Calculated properties

Q: What does r²SCAN+rVV10 give for Y6C2I7 (C2/m)?
A: The carbon electric field gradient (V_zz) is -0.57 ×10²¹ V/m² and the EFG asymmetry parameter η at the C site is 0.48.

Task: estimate the r²SCAN+rVV10 result for rhombohedral EuNb₆Cl₁₈ (#148).
Answer: niobium electric field gradient (V_zz) -10.4 ×10²¹ V/m², EFG asymmetry parameter η at the Nb site 0.01, absolute value of the nuclear quadrupole coupling constant of niobium 80.3 MHz and highest Nb NQR frequency 13.4 MHz

Task: estimate the r²SCAN result for rhombohedral YCuAl₂ (#166).
Answer: aluminum electric field gradient (V_zz) 0.94 ×10²¹ V/m², EFG asymmetry parameter η at the Al site 0.78, absolute value of the nuclear quadrupole coupling constant of aluminum 3.35 MHz and highest Al NQR frequency 0.918 MHz

Task: estimate the r²SCAN result for MgRhSi (Pnma).
Answer: silicon electric field gradient (V_zz) 3.35 ×10²¹ V/m² and EFG asymmetry parameter η at the Si site 0.27

Q: What does r²SCAN+rVV10 give for hexagonal K₄Na₂SbAs (#187)?
A: The antimony electric field gradient (V_zz) is 3.30 ×10²¹ V/m², the EFG asymmetry parameter η at the Sb site is 0.00, the absolute value of the nuclear quadrupole coupling constant of antimony is 43.4 MHz, the highest Sb NQR frequency is 13.0 MHz, the arsenic electric field gradient (V_zz) is -1.68 ×10²¹ V/m² and the EFG asymmetry parameter η at the As site is 0.00.

Q: What does r²SCAN give for ZrZnGa (Pnma)?
A: The zirconium electric field gradient (V_zz) is -8.09 ×10²¹ V/m², the EFG asymmetry parameter η at the Zr site is 0.03, the absolute value of the nuclear quadrupole coupling constant of zirconium is 34.4 MHz, the highest Zr NQR frequency is 10.3 MHz, the zinc electric field gradient (V_zz) is 3.06 ×10²¹ V/m² and the EFG asymmetry parameter η at the Zn site is 0.06.

Task: estimate the r²SCAN result for rhombohedral LaZnSbO (#166).
Answer: lanthanum electric field gradient (V_zz) -4.55 ×10²¹ V/m², EFG asymmetry parameter η at the La site 0.00, absolute value of the nuclear quadrupole coupling constant of lanthanum 22.7 MHz, highest La NQR frequency 4.85 MHz, zinc electric field gradient (V_zz) 2.76 ×10²¹ V/m² and EFG asymmetry parameter η at the Zn site 0.00

Q: What does r²SCAN give for orthorhombic TlSrVO₄ (#19)?
A: The vanadium electric field gradient (V_zz) is 2.50 ×10²¹ V/m², the EFG asymmetry parameter η at the V site is 0.70, the absolute value of the nuclear quadrupole coupling constant of vanadium is 3.14 MHz and the highest V NQR frequency is 0.638 MHz.

Q: What does r²SCAN+U give for triclinic RaPuO₄(OH)·H₂O (#2)?
A: The radium electric field gradient (V_zz) is 20.1 ×10²¹ V/m² and the EFG asymmetry parameter η at the Ra site is 0.60.

Q: What does r²SCAN+rVV10 give for orthorhombic KYMgSe₃ (#63)?
A: The magnesium electric field gradient (V_zz) is -1.15 ×10²¹ V/m², the EFG asymmetry parameter η at the Mg site is 0.01, the absolute value of the nuclear quadrupole coupling constant of magnesium is 5.52 MHz and the highest Mg NQR frequency is 1.66 MHz.

Q: What does r²SCAN give for tetragonal Pt₂AgSn (#123)?
A: The silver electric field gradient (V_zz) is -9.04 ×10²¹ V/m², the EFG asymmetry parameter η at the Ag site is 0.00, the tin electric field gradient (V_zz) is -5.74 ×10²¹ V/m² and the EFG asymmetry parameter η at the Sn site is 0.00.

Q: What does r²SCAN give for Y2InSn (P21/m)?
A: The indium electric field gradient (V_zz) is -11.9 ×10²¹ V/m², the EFG asymmetry parameter η at the In site is 0.54, the absolute value of the nuclear quadrupole coupling constant of indium is 222 MHz, the highest In NQR frequency is 36.1 MHz, the tin electric field gradient (V_zz) is -8.06 ×10²¹ V/m² and the EFG asymmetry parameter η at the Sn site is 0.17.

Q: What does r²SCAN give for tetragonal Ca₂Ir₄Ga₃Sn (#115)?
A: The calcium electric field gradient (V_zz) is 0.31 ×10²¹ V/m², the EFG asymmetry parameter η at the Ca site is 0.34, the absolute value of the nuclear quadrupole coupling constant of calcium is 0.308 MHz, the highest Ca NQR frequency is 0.065 MHz, the tin electric field gradient (V_zz) is -4.13 ×10²¹ V/m² and the EFG asymmetry parameter η at the Sn site is 0.00.

Q: What does r²SCAN give for tetragonal MnPd₆Cu (#123)?
A: The manganese electric field gradient (V_zz) is -0.27 ×10²¹ V/m², the EFG asymmetry parameter η at the Mn site is 0.00, the absolute value of the nuclear quadrupole coupling constant of manganese is 2.15 MHz, the highest Mn NQR frequency is 0.644 MHz and the copper electric field gradient (V_zz) is 0.00 ×10²¹ V/m².

Task: estimate the r²SCAN result for rhombohedral NiPd₅ (#155).
Answer: nickel electric field gradient (V_zz) 4.79 ×10²¹ V/m², EFG asymmetry parameter η at the Ni site 0.00, absolute value of the nuclear quadrupole coupling constant of nickel 18.8 MHz and highest Ni NQR frequency 9.38 MHz

Q: What does r²SCAN give for tetragonal K₂TlCd₂F₇ (#139)?
A: The potassium electric field gradient (V_zz) is -2.08 ×10²¹ V/m², the EFG asymmetry parameter η at the K site is 0.00, the absolute value of the nuclear quadrupole coupling constant of potassium is 3.04 MHz, the highest K NQR frequency is 1.52 MHz, the thallium electric field gradient (V_zz) is 0.92 ×10²¹ V/m² and the EFG asymmetry parameter η at the Tl site is 0.00.

Task: estimate the r²SCAN result for tetragonal MgZr₂Zn₂ (#127).
Answer: magnesium electric field gradient (V_zz) 0.62 ×10²¹ V/m², EFG asymmetry parameter η at the Mg site 0.00, absolute value of the nuclear quadrupole coupling constant of magnesium 3.00 MHz, highest Mg NQR frequency 0.900 MHz, zirconium electric field gradient (V_zz) 7.90 ×10²¹ V/m² and EFG asymmetry parameter η at the Zr site 0.22

Task: estimate the r²SCAN+rVV10 result for tetragonal GeBSe₄ (#88).
Answer: germanium electric field gradient (V_zz) 0.98 ×10²¹ V/m², EFG asymmetry parameter η at the Ge site 0.00, absolute value of the nuclear quadrupole coupling constant of germanium 4.66 MHz, highest Ge NQR frequency 0.777 MHz, boron electric field gradient (V_zz) -0.03 ×10²¹ V/m² and selenium electric field gradient (V_zz) 25.6 ×10²¹ V/m²

Q: What does r²SCAN give for monoclinic Sr₃Au₂Ge₂ (#12)?
A: The germanium electric field gradient (V_zz) is 6.81 ×10²¹ V/m², the absolute value of the nuclear quadrupole coupling constant of germanium is 32.3 MHz and the highest Ge NQR frequency is 5.37 MHz.

Q: What does r²SCAN give for hexagonal Hf₃V₂Ge₃ (#193)?
A: The hafnium electric field gradient (V_zz) is 9.91 ×10²¹ V/m², the EFG asymmetry parameter η at the Hf site is 0.89, the absolute value of the nuclear quadrupole coupling constant of hafnium is 808 MHz, the highest Hf NQR frequency is 159 MHz, the vanadium electric field gradient (V_zz) is -1.12 ×10²¹ V/m² and the EFG asymmetry parameter η at the V site is 0.00.

Task: estimate the r²SCAN+rVV10 result for orthorhombic K₂TlTe₂ (#72).
Answer: tellurium electric field gradient (V_zz) 37.0 ×10²¹ V/m² and EFG asymmetry parameter η at the Te site 0.57

Q: What does r²SCAN+U give for NaMnVO4 (Pnma)?
A: The sodium electric field gradient (V_zz) is 1.23 ×10²¹ V/m², the EFG asymmetry parameter η at the Na site is 0.95, the absolute value of the nuclear quadrupole coupling constant of sodium is 3.10 MHz, the highest Na NQR frequency is 1.77 MHz, the manganese electric field gradient (V_zz) is 5.68 ×10²¹ V/m² and the EFG asymmetry parameter η at the Mn site is 0.71.

Q: What does r²SCAN give for tetragonal SrBeAsF (#129)?
A: The strontium electric field gradient (V_zz) is -0.107 ×10²¹ V/m², the EFG asymmetry parameter η at the Sr site is 0.00, the absolute value of the nuclear quadrupole coupling constant of strontium is 0.793 MHz, the highest Sr NQR frequency is 0.132 MHz, the beryllium electric field gradient (V_zz) is -0.012 ×10²¹ V/m² and the EFG asymmetry parameter η at the Be site is 0.00.

Q: What does r²SCAN give for Rh3Bi2S2 (R-3m)?
A: The rhodium electric field gradient (V_zz) is -5.76 ×10²¹ V/m², the EFG asymmetry parameter η at the Rh site is 0.57, the sulfur electric field gradient (V_zz) is -0.34 ×10²¹ V/m², the EFG asymmetry parameter η at the S site is 0.00, the absolute value of the nuclear quadrupole coupling constant of sulfur is 0.571 MHz and the highest S NQR frequency is 0.285 MHz.